According to r2SCAN+rVV10, trigonal CsBaAcBr6 [P-31c] has a volume of the unit cell of 829.4 Å³, a number of formula units Z of 2 and a volume per atom of 46.08 Å³.
At the r2SCANh level, baddeleyite-type TiO2 shows a conventional cell volume (Z = 4) of 115.0 Å³ and a volume per atom of 9.580 Å³.
At the CHGNet 0.3.0 (machine-learned potential) level, CaSn4O8 [R-3m] shows a cell volume V (hexagonal axes) of 650.0 Å³, a number of formula units Z of 3 and a volume per atom of 16.67 Å³.
At the PBE level, orthorhombic TiRu3O8 [Immm] shows a unit-cell volume (24 atoms) of 257.7 Å³.
According to r2SCAN, tetragonal YScPdAg [P4mm] has a unit cell volume (Z = 1) of 82.80 Å³.
At the PET-OMat-S (machine-learned potential) level, orthorhombic Ni3Fe2Co [Amm2] shows a unit-cell volume of 132.7 Å³, a number of formula units Z of 2 and a volume per atom of 11.06 Å³.
At the rigid-ion Morse (force field) level, orthorhombic Ba2SiO4 [Fddd] shows a unit cell volume of 998.5 Å³ and a number of atoms in the cell of 56.
According to r2SCAN, monoclinic CrAu7Bi [C2/m] has a unit cell volume of 2799 Å³ and a number of atoms in the cell of 144.
At the PBEsol level, tetragonal MgCd3Te4 [P-4m2] shows a unit cell volume of 272.0 Å³ and a number of formula units Z of 1.
At the HSE06 level, monoclinic Tl4MgNb2O8 [C2/m] shows a unit-cell volume (Z = 6) of 1889 Å³.
At the LDA level, monoclinic CsH2P [Cm] shows a cell volume V (8 atoms) of 157.7 Å³.
According to HSE06, CuAu-ordered Ga0.5Al0.5N has a volume of the conventional unit cell of 43.46 Å³, a number of atoms in the cell of 4 and a volume per atom of 10.86 Å³.
According to PBEsol, trigonal GaAlP2 [P3m1] has a unit cell volume of 81.18 Å³, a number of formula units Z of 1 and a volume per atom of 20.30 Å³.
At the PET-MAD-S 1.6 (machine-learned potential) level, monoclinic CuAlAs2P2 [C2] shows a volume of the conventional unit cell (Z = 2) of 230.8 Å³.
At the r2SCAN level, NaAlSi3As2 [R3m] shows a unit cell volume (hexagonal axes) of 479.9 Å³ and a number of atoms in the cell of 21.
At the r2SCAN+rVV10 level, AgNbSiS4 [Pmma] shows a unit cell volume (Z = 4) of 544.6 Å³.
At the HSE06 level, orthorhombic RbC [Immm] shows a volume of the conventional unit cell of 244.9 Å³, a number of formula units Z of 4 and a volume per atom of 30.62 Å³.
At the mBEEF level, trigonal HfNi2P2 [P-3m1] shows a unit-cell volume of 69.47 Å³ and a number of atoms in the cell of 5.
According to PBEsol, rhombohedral TiBiFe2O6 [R3] has a unit cell volume (hexagonal axes, 30 atoms) of 338.0 Å³.
At the OFR2 level, tetragonal Tl2BaPtO4 [I-4m2] shows a cell volume V (16 atoms) of 275.6 Å³.
According to PBEsol, rhombohedral K4BiPCl12 [R-3m] has a unit cell volume (hexagonal axes, 54 atoms) of 1507 Å³.
According to HSE06, SrAu2GaSn [Imm2] has a cell volume of 233.0 Å³, a number of formula units Z of 2 and a volume per atom of 23.30 Å³.
According to PBEsol, TlCdCrCl6 [P312] has a conventional cell volume of 248.4 Å³ and a number of formula units Z of 1.
According to PBEsol, hexagonal PuRh3B2 [P6/mmm] has a cell volume of 77.19 Å³ and a number of atoms in the cell of 6.
According to PBE, cubic FeCoCuPb [F-43m] has a cell volume (Z = 4) of 236.2 Å³.
At the HISS level, orthorhombic TiVNi6 [Cmmm] shows a volume of the unit cell of 174.5 Å³, a number of formula units Z of 2 and a volume per atom of 10.91 Å³.
According to revTPSS, tetragonal Pb4SSe2Te [P4/mmm] has a unit cell volume (8 atoms) of 237.7 Å³.
At the MACE-MPA-0 (machine-learned potential) level, hexagonal YH3O3 [P6_3/m] shows a unit cell volume (14 atoms) of 123.5 Å³.
According to PBE, cubic LaMn4Bi12 [Im-3] has a volume of the unit cell of 996.2 Å³ and a number of formula units Z of 2.
According to r2SCAN, monoclinic Pt3Ag7 [C2/m] has a cell volume V of 330.6 Å³ and a number of atoms in the cell of 20.
According to PBEsol, rhombohedral Ir4Sb4SeS3 [R3] has a cell volume V (hexagonal axes) of 670.2 Å³ and a number of formula units Z of 3.
At the PET-OMat-S+D3(BJ) (machine-learned potential) level, tetragonal Cu2MnSiSe4 [I-42m] shows a cell volume V (16 atoms) of 338.0 Å³ and a volume per atom of 21.12 Å³.